r2SCAN meta-GGA gives orthorhombic Ba2Ag3Ga [Imm2] a Ga 4p orbital occupancy per atom of 2.9 and an occupied Ga 4p band center relative to the Fermi level of -1.54 eV.

r2SCAN meta-GGA gives tetragonal LaAu2GaSi [P4/nmm] a La 5d orbital occupancy per atom of 2.2, an occupied La 5d band center relative to the Fermi level of -2.66 eV, a La 4f orbital occupancy per atom of 0.2, an occupied La 4f band center relative to the Fermi level of -2.06 eV, an Au 5d orbital occupancy per atom of 9.5 and an occupied Au 5d band center relative to the Fermi level of -5.46 eV.

r2SCAN meta-GGA gives Ba6La2Al4O15 [P2/c] an Al 3p orbital occupancy per atom of 0.8, an occupied Al 3p band centre relative to the VBM of -2.32 eV, an O 2p orbital occupancy per atom of 5.2 and an occupied O 2p band centre relative to the VBM of -1.34 eV.

r2SCAN meta-GGA gives orthorhombic Mg11Ni4In9 [Cmmm] a Ni 3d orbital occupancy per atom of 9.1, an occupied Ni 3d band center relative to the Fermi level of -1.65 eV, an In 5s orbital occupancy per atom of 1.5, an occupied In 5s band center relative to the Fermi level of -5.62 eV, an In 5p orbital occupancy per atom of 2.8 and an occupied In 5p band center relative to the Fermi level of -2.95 eV.

r2SCAN meta-GGA predicts that Cs2NaInH6 [Fm-3m] has a H 1s orbital occupancy per atom of 1.4 and an occupied H 1s band centre relative to the VBM of -1.80 eV.

r2SCAN meta-GGA predicts that KLiWO4·H2O [Pbca] has a K 3p orbital occupancy per atom of 6.0, an occupied K 3p band centre relative to the VBM of -10.69 eV, a W 5d orbital occupancy per atom of 3.2, an occupied W 5d band centre relative to the VBM of -2.98 eV, an O 2p orbital occupancy per atom of 4.9 and an occupied O 2p band centre relative to the VBM of -1.66 eV.

r2SCAN meta-GGA gives hexagonal BaGeTeO6 [P-6c2] a Ba 5p orbital occupancy per atom of 5.9, an occupied Ba 5p band centre relative to the VBM of -9.63 eV, a Ge 4s orbital occupancy per atom of 0.6, an occupied Ge 4s band centre relative to the VBM of -7.01 eV, a Ge 4p orbital occupancy per atom of 0.9 and an occupied Ge 4p band centre relative to the VBM of -3.95 eV.

r2SCAN meta-GGA gives orthorhombic MnNi3 [Pmmm] a Mn 3d orbital occupancy per atom of 5.7, an occupied Mn 3d band center relative to the Fermi level of -2.50 eV, a Ni 3d orbital occupancy per atom of 8.8 and an occupied Ni 3d band center relative to the Fermi level of -2.11 eV.

r2SCAN meta-GGA gives YHfZn4 [Pmmm] an Y 4d orbital occupancy per atom of 2.7, an occupied Y 4d band center relative to the Fermi level of -2.01 eV, a Hf 5d orbital occupancy per atom of 3.6, an occupied Hf 5d band center relative to the Fermi level of -1.81 eV, a Zn 3d orbital occupancy per atom of 9.9 and an occupied Zn 3d band center relative to the Fermi level of -7.27 eV.

r2SCAN meta-GGA predicts that orthorhombic Ba4MgSi2N6 [Fddd] has a Ba 5p orbital occupancy per atom of 5.9, an occupied Ba 5p band centre relative to the VBM of -12.30 eV, a Si 3p orbital occupancy per atom of 1.2, an occupied Si 3p band centre relative to the VBM of -3.61 eV, a N 2p orbital occupancy per atom of 4.7 and an occupied N 2p band centre relative to the VBM of -1.93 eV.

r2SCAN meta-GGA gives orthorhombic Hf2Zn2Sn [Cmmm] a Hf 5d orbital occupancy per atom of 3.5, an occupied Hf 5d band center relative to the Fermi level of -2.29 eV, a Zn 3d orbital occupancy per atom of 9.9, an occupied Zn 3d band center relative to the Fermi level of -7.75 eV, a Sn 5s orbital occupancy per atom of 1.3 and an occupied Sn 5s band center relative to the Fermi level of -8.53 eV.

r2SCAN meta-GGA predicts that HfCr2Ga4 [I4/mmm] has a Hf 5d orbital occupancy per atom of 3.2, an occupied Hf 5d band center relative to the Fermi level of -2.39 eV, a Cr 3d orbital occupancy per atom of 5.0, an occupied Cr 3d band center relative to the Fermi level of -2.65 eV, a Ga 4s orbital occupancy per atom of 1.0 and an occupied Ga 4s band center relative to the Fermi level of -7.61 eV.

r2SCAN meta-GGA gives rhombohedral Ba3Pd7Sn2 [R-3m] a Sn 5p orbital occupancy per atom of 2.9 and an occupied Sn 5p band center relative to the Fermi level of -3.46 eV.

r²SCAN+rVV10 predicts that rhombohedral CaSn2As2 [R-3m] has a Sn 5s orbital occupancy per atom of 1.6, an occupied Sn 5s band center relative to the Fermi level of -7.39 eV, a Sn 5p orbital occupancy per atom of 2.2, an As 4s orbital occupancy per atom of 1.7, an occupied As 4s band center relative to the Fermi level of -11.73 eV and an As 4p orbital occupancy per atom of 4.1.

r2SCAN meta-GGA gives monoclinic Rb2Na2IrO4 [P2_1/c] a Rb 4p orbital occupancy per atom of 5.9, an occupied Rb 4p band centre relative to the VBM of -11.19 eV, an Ir 5d orbital occupancy per atom of 6.6, an occupied Ir 5d band centre relative to the VBM of -3.71 eV, an O 2p orbital occupancy per atom of 5.1 and an occupied O 2p band centre relative to the VBM of -2.89 eV.

r²SCAN+U predicts that monoclinic KNa2CrF6 [P2_1/c] has a K 3p orbital occupancy per atom of 6.0, an occupied K 3p band centre relative to the VBM of -11.59 eV, a Cr 3d orbital occupancy per atom of 3.9, an occupied Cr 3d band centre relative to the VBM of -1.96 eV, a F 2p orbital occupancy per atom of 5.7 and an occupied F 2p band centre relative to the VBM of -3.44 eV.

r2SCAN meta-GGA gives hexagonal CaLa2Ga6 [P6/mmm] a Ga 4p orbital occupancy per atom of 2.4 and an occupied Ga 4p band center relative to the Fermi level of -2.32 eV.

r2SCAN meta-GGA gives Pd2Pt8Cu [C2/m] a Pd 4d orbital occupancy per atom of 9.2, an occupied Pd 4d band center relative to the Fermi level of -3.11 eV, a Pt 5d orbital occupancy per atom of 8.9, an occupied Pt 5d band center relative to the Fermi level of -3.28 eV, a Cu 3d orbital occupancy per atom of 9.8 and an occupied Cu 3d band center relative to the Fermi level of -1.96 eV.

r²SCAN+rVV10 predicts that monoclinic C6H7Br4NTi [P2_1/c] has a C 2p orbital occupancy per atom of 2.8, an occupied C 2p band centre relative to the VBM of -4.49 eV, a Br 4p orbital occupancy per atom of 5.3 and an occupied Br 4p band centre relative to the VBM of -1.46 eV.

r²SCAN+U predicts that cubic Ba2FePtO6 [Fm-3m] has an O 2p orbital occupancy per atom of 5.1 and an occupied O 2p band center relative to the Fermi level of -2.70 eV.

r²SCAN+U predicts that orthorhombic AgCuRhO4 [Imma] has an O 2p orbital occupancy per atom of 4.9 and an occupied O 2p band center relative to the Fermi level of -3.93 eV.

r2SCAN meta-GGA predicts that θ-Al2O3 [C2/m] has an Al 3p orbital occupancy per atom of 0.7, an occupied Al 3p band centre relative to the VBM of -3.98 eV, an O 2p orbital occupancy per atom of 5.2 and an occupied O 2p band centre relative to the VBM of -2.91 eV.

r²SCAN+rVV10 gives ScTeI [Pmmn] a Sc 3d orbital occupancy per atom of 1.7, a Te 5s orbital occupancy per atom of 1.8, an occupied Te 5s band centre relative to the VBM of -10.73 eV, a Te 5p orbital occupancy per atom of 4.6, an occupied Te 5p band centre relative to the VBM of -2.28 eV and an I 5p orbital occupancy per atom of 5.3.

r²SCAN+rVV10 gives monoclinic C16H12N8PdPtS4 [C2/m] a Pd 4d orbital occupancy per atom of 8.9, an occupied Pd 4d band centre relative to the VBM of -3.14 eV, a Pt 5d orbital occupancy per atom of 8.5, an occupied Pt 5d band centre relative to the VBM of -5.05 eV, a C 2p orbital occupancy per atom of 2.6 and an occupied C 2p band centre relative to the VBM of -6.78 eV.

r2SCAN meta-GGA predicts that monoclinic Ti4PSe5 [C2/m] has a Ti 3d orbital occupancy per atom of 2.8, an occupied Ti 3d band center relative to the Fermi level of -2.83 eV, a P 3p orbital occupancy per atom of 3.9, an occupied P 3p band center relative to the Fermi level of -4.35 eV, a Se 4p orbital occupancy per atom of 4.5 and an occupied Se 4p band center relative to the Fermi level of -3.29 eV.

r2SCAN meta-GGA gives tetragonal Pd2MnGa [I4/mmm] a Pd 4d orbital occupancy per atom of 9.3, an occupied Pd 4d band center relative to the Fermi level of -3.66 eV, a Mn 3d orbital occupancy per atom of 5.4, an occupied Mn 3d band center relative to the Fermi level of -3.42 eV, a Ga 4s orbital occupancy per atom of 1.2 and an occupied Ga 4s band center relative to the Fermi level of -7.26 eV.

r2SCAN meta-GGA predicts that cubic ZnMn2S4 [Fd-3m] has a Zn 3d orbital occupancy per atom of 10, an occupied Zn 3d band center relative to the Fermi level of -7.23 eV, a Mn 3d orbital occupancy per atom of 5.2, an occupied Mn 3d band center relative to the Fermi level of -3.62 eV, a S 3p orbital occupancy per atom of 4.9 and an occupied S 3p band center relative to the Fermi level of -3.56 eV.

r²SCAN+rVV10 gives K2PtCl4 [P4/mmm] a K 3p orbital occupancy per atom of 6.0, an occupied K 3p band centre relative to the VBM of -12.41 eV, a Pt 5d orbital occupancy per atom of 8.6, an occupied Pt 5d band centre relative to the VBM of -1.58 eV, a Cl 3p orbital occupancy per atom of 5.5 and an occupied Cl 3p band centre relative to the VBM of -2.87 eV.

r2SCAN meta-GGA predicts that trigonal HgCdZnF6 [P-31c] has a Hg 5d orbital occupancy per atom of 9.9, an occupied Hg 5d band centre relative to the VBM of -3.58 eV, a Cd 4d orbital occupancy per atom of 10, an occupied Cd 4d band centre relative to the VBM of -5.15 eV, a Zn 3d orbital occupancy per atom of 10 and an occupied Zn 3d band centre relative to the VBM of -2.72 eV.

r2SCAN meta-GGA predicts that monoclinic Au12In5Ga2 [C2/m] has an Au 5d orbital occupancy per atom of 9.7, an occupied Au 5d band center relative to the Fermi level of -4.77 eV, an In 5s orbital occupancy per atom of 1.4, an occupied In 5s band center relative to the Fermi level of -5.55 eV, an In 5p orbital occupancy per atom of 2.1 and an occupied In 5p band center relative to the Fermi level of -3.91 eV.

r²SCAN+rVV10 predicts that AgInAl4Te8 [C2] has a Te 5s orbital occupancy per atom of 1.7, an occupied Te 5s band centre relative to the VBM of -11.07 eV, a Te 5p orbital occupancy per atom of 4.4 and an occupied Te 5p band centre relative to the VBM of -2.51 eV.

r2SCAN meta-GGA gives Fe2RhPd2Pt [Pmc21] a Pt 5d orbital occupancy per atom of 9.0 and an occupied Pt 5d band center relative to the Fermi level of -3.61 eV.